{"compound": "Rb2AlF5", "space_group": "Pnma", "method": "r2SCAN", "unit cell volume [Å³]": 489.3, "number of formula units Z": 4}
{"compound": "Zn4AuPd3Sr4", "space_group": "Pm", "method": "PET-OMat-S (machine-learned potential)", "volume of the unit cell (12 atoms) [Å³]": 280.0, "volume per atom [Å³]": 23.33}
{"compound": "Bi4Y5S", "space_group": "I4/m", "method": "r2SCAN", "cell volume V [Å³]": 590.6, "number of atoms in the cell": 20}
{"compound": "PtTiS2Se2", "space_group": "P-3m1", "method": "BEEF-vdW", "unit-cell volume [Å³]": 139.3, "number of formula units Z": 1, "volume per atom [Å³]": 23.22}
{"compound": "Zn2AuNb", "space_group": "Cmmm", "method": "BEEF-vdW", "unit-cell volume [Å³]": 132.3, "number of atoms in the cell": 8, "volume per atom [Å³]": 16.54}
{"compound": "Lu3C2", "space_group": "P-3m1", "method": "MS-B86bl", "cell volume [Å³]": 93.99, "number of atoms in the cell": 5}
{"compound": "Rh2Ge3", "space_group": "P63/mmc", "method": "r2SCAN", "volume of the conventional unit cell [Å³]": 164.5, "number of formula units Z": 2, "volume per atom [Å³]": 16.45}
{"compound": "BaFe2HfO6", "space_group": "P4/mmm", "method": "MACE-MPA-0 (machine-learned potential)", "cell volume V [Å³]": 119.8, "number of atoms in the cell": 10}
{"compound": "AcO", "space_group": "P-3m1", "method": "r²SCAN+rVV10", "unit cell volume [Å³]": 105.9, "number of formula units Z": 2}
{"compound": "TiMoSe2Te2", "space_group": "P2/m", "method": "r²SCAN+rVV10", "unit cell volume [Å³]": 143.4, "number of atoms in the cell": 6, "volume per atom [Å³]": 23.89}
{"compound": "VAlF6", "space_group": "R-3", "method": "r2SCAN", "volume of the conventional unit cell (hexagonal axes, 24 atoms) [Å³]": 278.2, "volume per atom [Å³]": 11.59}
{"compound": "ordered InI0.5Cl0.5", "space_group": "R-3m", "method": "r²SCAN+rVV10", "unit cell volume (hexagonal axes) [Å³]": 401.8, "number of atoms in the cell": 12}
{"compound": "VCs3O4", "space_group": "I-42m", "method": "PBEsol", "conventional cell volume [Å³]": 396.3, "number of atoms in the cell": 16}
{"compound": "Bi2OS2", "space_group": "P4/nmm", "method": "PBE+D3", "unit cell volume (Z = 2) [Å³]": 223.2}
{"compound": "In3Sc2Y", "space_group": "P4/mmm", "method": "r2SCAN", "unit cell volume (6 atoms) [Å³]": 142.1}
{"compound": "K2P", "space_group": "R-3m", "method": "r2SCAN", "cell volume (hexagonal axes) [Å³]": 558.2, "number of formula units Z": 6}
{"compound": "Ge2WO5", "space_group": "Immm", "method": "r2SCAN", "cell volume V (16 atoms) [Å³]": 290.4}
{"compound": "PtMo5Ta6", "space_group": "Immm", "method": "r2SCAN", "volume of the conventional unit cell [Å³]": 398.2, "number of atoms in the cell": 24}
{"compound": "ordered In0.5Ga0.5As0.25P0.75", "space_group": "Pm", "method": "HISS", "unit cell volume [Å³]": 184.8, "number of atoms in the cell": 8}
{"compound": "ordered Ga0.5Al0.5BP2", "space_group": "Amm2", "method": "PBEsol", "volume of the unit cell (16 atoms) [Å³]": 249.4, "volume per atom [Å³]": 15.59}
{"compound": "Sn3SrS4", "space_group": "R3", "method": "r²SCAN+rVV10", "unit cell volume (hexagonal axes, Z = 3) [Å³]": 633.8, "volume per atom [Å³]": 26.41}
{"compound": "Bi2AsTe3", "space_group": "P-3m1", "method": "rev-vdW-DF2", "cell volume V [Å³]": 192.8, "number of formula units Z": 1}
{"compound": "LiGeSe2", "space_group": "P21/c", "method": "r²SCAN+D4", "unit cell volume [Å³]": 395.5, "number of formula units Z": 4}
{"compound": "BaCuGe2O6", "space_group": "Ama2", "method": "r2SCAN", "unit cell volume [Å³]": 642.0, "number of atoms in the cell": 40, "volume per atom [Å³]": 16.05}
{"compound": "Cr2SiB2", "space_group": "Pmmn", "method": "r2SCAN", "volume of the unit cell (10 atoms) [Å³]": 90.20}
{"compound": "SrLa2TiO6", "space_group": "R-3", "method": "PBEsol", "cell volume V (hexagonal axes) [Å³]": 434.4, "number of formula units Z": 3}
{"compound": "ordered In0.25Al0.75As", "space_group": "P1", "method": "r2SCAN", "cell volume [Å³]": 193.1, "number of atoms in the cell": 8, "volume per atom [Å³]": 24.14}
{"compound": "LaLi", "space_group": "Pm-3m", "method": "PET-OMAD-S (machine-learned potential)", "conventional cell volume (2 atoms) [Å³]": 55.71}
{"compound": "Ga4Ir2Mn", "space_group": "C2/m", "method": "HSE06", "conventional cell volume (14 atoms) [Å³]": 214.2}
{"compound": "ordered Ga0.5Al0.5Sb", "space_group": "C222", "method": "MS2", "unit cell volume (8 atoms) [Å³]": 181.5}
{"compound": "Sn2FeZr3Hf3", "space_group": "P-62m", "method": "r2SCAN", "unit-cell volume [Å³]": 190.8, "number of formula units Z": 1}
{"compound": "BaTiS3", "space_group": "P21/c", "method": "r²SCANh", "cell volume V (Z = 4) [Å³]": 473.2}